Computed values

CuBiBr4 (Cmmm) | PBE (remark: doubtful) | cell volume: 386.1 Å³ | number of atoms in the cell: 12
Pd8Pb2Bi (C2/m) | r2SCAN | volume of the unit cell: 386.3 Å³ | number of formula units Z: 2
Fe2NiPt5 (I4/mmm) | PBEsol | unit cell volume (16 atoms): 221.2 Å³
H4La4S2SeTe (C2/m) | PET-OMat-S (machine-learned potential) | conventional cell volume: 472.1 Å³ | number of atoms in the cell: 24
WZ indium(III) arsenide | r²SCAN+rVV10 | unit cell volume (4 atoms): 112.8 Å³
Ca4CoGa8Ni3 (Cm) | PBEsol | unit-cell volume (32 atoms): 559.6 Å³ | volume per atom: 17.49 Å³
Hf4Mg3Zr2 (P-1) | PBEsol | unit cell volume (9 atoms): 200.1 Å³
CuInMg2S4 (I-42m) | HSE06 | volume of the conventional unit cell: 354.4 Å³ | number of atoms in the cell: 16
spinel MnO4V2 | PBE | unit-cell volume: 609.3 Å³ | number of atoms in the cell: 56
barium vanadium trisulfide (P63/mmc) | PET-OMat-S (machine-learned potential) | unit cell volume (Z = 2): 224.3 Å³
PbZnTe2 (P4/mmm) | PBEsol | unit cell volume: 113.4 Å³ | number of atoms in the cell: 4 | volume per atom: 28.35 Å³
Al4Co2MnNi (R-3m) | r2SCAN | conventional cell volume (hexagonal axes): 293.3 Å³ | number of formula units Z: 3 | volume per atom: 12.22 Å³
Cs2Cd2OSe2 (C2/m) | OFR2 | unit-cell volume (Z = 2): 401.0 Å³
Ag2GeMgS4 (I-4) | r²SCAN+rVV10 | volume of the unit cell (16 atoms): 352.8 Å³ | volume per atom: 22.05 Å³
Cd4Mg2S4SeTe (Cm) | r²SCAN-L | cell volume V (Z = 2): 638.5 Å³ | volume per atom: 26.60 Å³
C54 titanium disilicide | PBEsol | unit cell volume (24 atoms): 331.0 Å³
Cd2La4Sr (I4/mmm) | r2SCAN | volume of the unit cell: 479.5 Å³ | number of formula units Z: 2
Sc2O3 (P-421c) | MACE-MPA-0 (machine-learned potential) | volume of the unit cell (Z = 4): 294.1 Å³
AuGaCl4 (C2/m) | PBE+D3(BJ) | volume of the unit cell (Z = 2): 281.2 Å³
BaPd2Zn (R-3m) | r2SCAN | unit-cell volume (hexagonal axes, Z = 9): 734.4 Å³
AsGa3P2 (Pmm2) | PET-OMAD-S (machine-learned potential) | cell volume V (Z = 2): 251.1 Å³
cubic spinel zinc indate | PBE+D3(BJ) | unit cell volume: 734.4 Å³ | number of formula units Z: 8
TaAlSi (Fdd2) | optB88-vdW | cell volume V (Z = 8): 377.4 Å³ | volume per atom: 15.73 Å³
AgTlS2 (I-42d) | LDA | unit-cell volume (16 atoms): 383.7 Å³
UAs2O6 (C2/m) | MACE-MPA-0+D3(BJ) (machine-learned potential) | unit cell volume: 251.0 Å³ | number of formula units Z: 2 | volume per atom: 13.94 Å³
HgTe (P3221) | MS-B86bl (remark: doubtful: it relaxed to a cell whose proportions differ from the given one's by over 8%) | conventional cell volume (6 atoms): 229.0 Å³
MoBr2Cl (Pmmn) | r²SCAN+U+rVV10 | unit cell volume: 457.0 Å³ | number of atoms in the cell: 16
O6Sc2SrTi (R32) | BLYP | unit-cell volume (hexagonal axes, 30 atoms): 403.1 Å³ | volume per atom: 13.44 Å³
LiTa4Se8 (C2/m) | r²SCAN+rVV10 | volume of the unit cell: 1091 Å³ | number of formula units Z: 4
Ge2Li (R-3m) | LDA | volume of the conventional unit cell (hexagonal axes): 165.6 Å³ | number of atoms in the cell: 9
C2HfN2Ti2Zr (C2/m) | PBEsol | volume of the conventional unit cell: 348.6 Å³ | number of formula units Z: 4
Tl3InNb4O8F8 (P1) | r²SCAN+rVV10 | unit cell volume: 369.1 Å³ | number of atoms in the cell: 24